r²SCAN gives ZrIr2Zn [P4/mmm] a zirconium 4d density of states at the Fermi energy per eV per zirconium atom of 0.16, an iridium 5d density of states at the Fermi energy per eV per iridium atom of 0.58 and a zinc 3d density of states at the Fermi energy per eV per zinc atom of 0.005.
r²SCAN predicts that LaNiCu2 [P-1] (remark: metallic, and in good metals electrons carry most of the heat) has a bulk-to-shear modulus ratio of 3.35, a speed of sound (longitudinal) of 4.03 km s⁻¹, a transverse acoustic velocity of 1.86 km s⁻¹, a mean sound velocity v_m of 2.10 km s⁻¹, a Debye temperature T_D of 243 K and a minimum lattice thermal conductivity of 0.65 W/(m·K).